First-principles data

Calculations on Ga7As3Sb4 (space group R3) with HSE yield a computed min. direct gap of 0.920 eV. Calculations on monoclinic Hf2O7Sc2 (space group C2/m) with BLYP yield a computed min. direct gap of 4.604 eV. With HSE06+D3, we obtain for orthorhombic C2H4S2 (space group Pna2_1) a computed min. direct gap of 3.297 eV. With HSE12s, we obtain for tetragonal S2Si a computed min. direct gap of 4.407 eV. With M08-SO, we obtain for triclinic ordered Hg0.5Zn0.5Se0.125S0.125Te0.75 (space group P1) (+3.6% biaxial strain in the (001) plane) a computed min. direct gap of 1.934 eV. With DFT-LDA, we obtain for C8H7NO2 (space group P21) a computed min. direct gap of 2.565 eV. Calculations on rhombohedral AlSe (space group R-3m) with r2SCAN+D3(BJ) yield a computed min. direct gap of 2.548 eV. Calculations on 4H-SZn (-0.8% uniaxial strain along [0001]) with HSE yield a computed min. direct gap of 3.468 eV. As measured, unstrained SZn (4H, P63mc) has a band gap of 3.85 eV.